r²SCAN+rVV10 predicts that Rb3HBrCl (P21/m) has an energy of formation of -1.5 eV/atom.
PBE0 gives LaSbO3 (Pnma) an energy of formation of -2.4 eV/atom.
PET-OMat-S (machine-learned potential) predicts that Zn2CuAl2Te6 (P1) has an energy of formation of -0.4 eV/atom.
DFT-r2SCAN gives CaMnF$_6$ (C2/m) an energy of formation of -3.3 eV/atom.
DFT-r2SCAN gives Sc$_4$Co$_3$In (P4/mmm) an energy of formation of -0.4 eV/atom.
r²SCAN+rVV10 gives FrLaS2 (R-3m) an energy of formation of -2.1 eV/atom.
DFT-r2SCAN gives BeSnAsP (Cc) an energy of formation of -0.3 eV/atom.
r²SCAN+rVV10 predicts that Ca4SmO(BO3)3 (Cm) has an energy of formation of -3.3 eV/atom.